DFT results

## Nb4Cr4Sn in Imm2
GGA-PBEsol results
unit cell volume (Z = 2): 271.4 Å³

## anti-Ruddlesden–Popper Ca4As2O in I4/mmm
r2SCANh results
volume of the conventional unit cell: 316.4 Å³
number of atoms in the cell: 14
volume per atom: 22.60 Å³

## Zr2TaNb3N2 in Imma
HSE06 hybrid DFT results
unit cell volume: 487.9 Å³
number of atoms in the cell: 32

## Li2HfMoO6 in C2
GGA-PBE results
cell volume V: 251.8 Å³
number of atoms in the cell: 20

## zinc-blende aluminium arsenide
GGA-PBE results
unit cell volume: 188.4 Å³
number of formula units Z: 4

## W2Ta in Cmmm
GGA-PBEsol results
volume of the unit cell (12 atoms): 194.6 Å³

## Y2TeS2 in Immm
r2SCAN+rVV10 results
cell volume V (Z = 2): 298.7 Å³
volume per atom: 29.87 Å³

## CdHg3Se2Te2 in R3m
Stillinger-Weber (force field) results
unit cell volume (hexagonal axes): 738.1 Å³
number of formula units Z: 3

## Hf2ZrTiO8 in Cmmm
r2SCAN meta-GGA results
conventional cell volume (24 atoms): 288.3 Å³

## Cs2AcCo2O6 in R-3m
r2SCAN+U results
unit-cell volume (hexagonal axes, Z = 3): 686.7 Å³

## RbHg2AlTe4 in I222
HSE06 hybrid DFT results
volume of the unit cell (Z = 2): 623.0 Å³

## Cd6TiO8 in Fm-3m
r2SCAN meta-GGA results
cell volume: 813.8 Å³
number of atoms in the cell: 60
volume per atom: 13.56 Å³

## Ti5MoGa3 in P6_3/mcm
r2SCAN meta-GGA results
conventional cell volume (18 atoms): 283.5 Å³

## YPtGe in P6_3mc
HSE06 hybrid DFT results
remark: doubtful
unit cell volume: 118.7 Å³
number of formula units Z: 2
volume per atom: 19.79 Å³

## Na2YSbTe4 in P2/m
HSE06 hybrid DFT results
volume of the conventional unit cell: 252.8 Å³
number of formula units Z: 1

## ZrPdCuSn in F-43m
GGA-PBEsol results
volume of the conventional unit cell: 270.2 Å³
number of formula units Z: 4

## Sr3In2O6 in Pmc2_1
r2SCAN meta-GGA results
volume of the unit cell (Z = 4): 657.8 Å³
volume per atom: 14.95 Å³

## BaSr3O4 in Pm-3m
r2SCAN meta-GGA results
volume of the conventional unit cell: 146.6 Å³
number of formula units Z: 1

## rock-salt LuTe in Fm-3m
r2SCAN+rVV10 results
volume of the unit cell: 215.0 Å³
number of atoms in the cell: 8

## RbCu2S3 in C2/m
r2SCAN meta-GGA results
cell volume V: 612.5 Å³
number of formula units Z: 4

## LiAl4 in F-43m
r2SCAN meta-GGA results
unit-cell volume: 434.8 Å³
number of atoms in the cell: 20

## NaCoZr2F11 in C2/m
r2SCAN+U results
cell volume (Z = 2): 427.8 Å³

## Cd4PbS3Te2 in Cm
r2SCAN meta-GGA results
conventional cell volume: 612.0 Å³
number of atoms in the cell: 20

## BaCaTi2O6 in Pmm2
r2SCAN meta-GGA results
volume of the conventional unit cell: 122.8 Å³
number of atoms in the cell: 10

## FeAs4 in C2/c
SevenNet-l3i5 (machine-learned potential) results
unit cell volume: 746.3 Å³
number of formula units Z: 8

## PbGe in I-4m2
PW91 results
cell volume: 106.5 Å³
number of formula units Z: 2
volume per atom: 26.63 Å³

## La2Pt in Pnma
r2SCAN meta-GGA results
conventional cell volume: 412.3 Å³
number of atoms in the cell: 12

## SrMg5P4 in P-3m1
SG4 results
unit-cell volume (Z = 1): 208.0 Å³

## CoPtNi in P3m1
EAM (force field) results
cell volume: 36.64 Å³
number of formula units Z: 1

## NaLi3N12 in C2/m
PET-MAD-S 1.6 (machine-learned potential) results
volume of the unit cell: 370.2 Å³
number of atoms in the cell: 32

## Si6SnC5 in P31m
SevenNet-l3i5 (machine-learned potential) results
unit cell volume (Z = 1): 155.4 Å³
volume per atom: 12.95 Å³

## Na3LiSe2 in P-4m2
r2SCAN meta-GGA results
unit cell volume: 144.2 Å³
number of formula units Z: 1